15R-ZnS (R3m)
functional: Stillinger-Weber (force field)
unit cell volume (hexagonal axes): 592.5 Å³
number of atoms in the cell: 30

Ga2Pb2O5 (Immm)
functional: DFT-PBEsol
unit cell volume: 384.0 Å³
number of formula units Z: 2

Ti3YN4 (Pm-3m)
functional: WC
unit cell volume (Z = 1): 85.34 Å³

GaRh5Ti2 (Pbam)
functional: DFT-r2SCAN
unit cell volume: 223.4 Å³
number of formula units Z: 2

CsClI6 (R-3m)
functional: PET-MAD-S 1.6 (machine-learned potential)
unit cell volume (hexagonal axes, 24 atoms): 1121 Å³
volume per atom: 46.71 Å³

InK2Cl3 (Immm)
functional: r2SCAN+SOC
unit cell volume (Z = 2): 379.8 Å³

AlZn2LiO4 (Pmn2_1)
functional: r2SCAN+rVV10
unit cell volume: 173.0 Å³
number of atoms in the cell: 16
volume per atom: 10.81 Å³

CaV2O4 (I41/a)
functional: DFT-r2SCAN
unit cell volume (28 atoms): 319.5 Å³

TlLaS2 (R-3m)
functional: MACE-MPA-0 (machine-learned potential)
unit cell volume (hexagonal axes): 358.9 Å³
number of formula units Z: 3

barium zirconate (I4/mcm)
functional: DFT-PBEsol
unit cell volume: 291.8 Å³
number of atoms in the cell: 20

PdK2O2 (Immm)
functional: r2SCAN+rVV10
unit cell volume: 157.7 Å³
number of formula units Z: 2

Au2CuO4 (P2_1/c)
functional: r2SCAN+U
unit cell volume (14 atoms): 173.6 Å³

1T-HfSe2 (P-3m1)
functional: PET-MAD-S 1.6+D3(BJ) (machine-learned potential)
unit cell volume: 75.27 Å³
number of atoms in the cell: 3

Al2Ga3Sb3As2 (R3m)
functional: AM05
unit cell volume (hexagonal axes): 806.8 Å³
number of formula units Z: 3

Ca2MgTe3 (P-3m1)
functional: PET-OMAD-S (machine-learned potential)
unit cell volume (Z = 1): 175.1 Å³

RhEuSb (Pnma)
functional: DFT-r2SCAN
unit cell volume: 271.1 Å³
number of formula units Z: 4

Al2Li3 (R-3m)
functional: DFT-r2SCAN
unit cell volume (hexagonal axes, Z = 3): 242.7 Å³

Mo2Ti3 (I4/mmm)
functional: DFT-HSE06
unit cell volume: 162.1 Å³
number of atoms in the cell: 10

In2TlMg3Ca3Si3SbAs2 (P31m)
functional: DFT-r2SCAN
unit cell volume: 372.4 Å³
number of atoms in the cell: 15
volume per atom: 24.83 Å³

Al2GaScN4 (Pm)
functional: DFT-r2SCAN
unit cell volume: 92.73 Å³
number of formula units Z: 1
volume per atom: 11.59 Å³

Mo7NbTa4 (I4/mmm)
functional: DFT-r2SCAN
unit cell volume: 394.9 Å³
number of atoms in the cell: 24
volume per atom: 16.46 Å³

HPbOI (Pnma)
functional: SevenNet-0 (machine-learned potential)
unit cell volume (16 atoms): 368.0 Å³

In3IrZr12 (P4/mmm)
functional: DFT-r2SCAN
unit cell volume (Z = 1): 348.0 Å³

CsCl-type ruthenium aluminide
functional: MS2
unit cell volume: 26.42 Å³
number of formula units Z: 1